Computed values

Ag₅AuY₆ (space group Cmmm) by r²SCAN => unscreened plasma frequency 4.49 eV, Fermi velocity vF (rms) 5.76 ×10⁵ m/s, electrical resistivity times electron MFP 14.8 ×10⁻¹⁶ Ω m², minimum plasma frequency 4.38 eV, largest principal plasma frequency 4.55 eV, resistivity–mean free path product along the best axis 14.4 ×10⁻¹⁶ Ω m²
Ni2GeSi (space group P21/m) by r²SCAN => mean ε2 over 800–2500 nm (interband only, no Drude term) 18
kyanite-type Al₂GeO₅ (space group P-1), Dy_Al defect, Wyckoff position 2i (0.45, 0.71, 0.7), at the chemical potential limit that most favours the defect by r²SCAN with HSE06 band edges (remark: further charges may be stable) => defect formation energy E^f for a mid-gap Fermi level 2.38 eV
Sr3Ga2Ge3 (space group Cmcm) by r²SCAN => E_form -0.57 eV atom⁻¹
Al₄CoFe (space group C2/m) by r²SCAN => incompressibility 157 GPa
BaZnAlSi2 (space group I-4m2), (100) surface, 4.4 Å film by LDA => calculated Eg 0.00 eV
ZnSb2F12 (space group P-1), (011) surface, ending in F over F and F by r²SCAN+rVV10 => filled surface-state level above Ev 0.25 eV, average surface stress (fxx + fyy)/2 (positive in tension) 0.1 N/m
Ca₂Ni₂O₅ (space group P4/mmm) by PBEsol+DMFT => maximum long-time d-shell magnetic moment in the paramagnetic phase 0.511 μ_B, instantaneous d-shell moment (maximum over sites) 1.341 μ_B, quasiparticle mass enhancement 2.916
Ba₄O₁₀PtTi₂(100) slab (space group Cmce), a half-occupied layer of O termination above 2 O and Ba₄PtTi₂O₄ by r²SCAN => filled surface-state level above Ev 0.35 eV, average surface stress (fxx + fyy)/2 (positive in tension) 0.4 N/m
BiInS₄Tl₂ (space group R-3m) by r²SCAN => E_form -0.58 eV atom⁻¹
Ru₂Sc₄SnZn (space group R-3m) by r²SCAN => unscreened intraband plasma energy 3.61 eV, lowest principal unscreened plasma frequency 3.54 eV, position of the lowest plasmon resonance 13.53 eV, solar absorptance of an opaque sample 46 %, daylight transmittance of a 10 nm film 28 %, spectral width of the hyperbolic regime 0.00 eV
NbPd₇Sb₂ (space group I4/mmm) by r²SCAN => incompressibility 151 GPa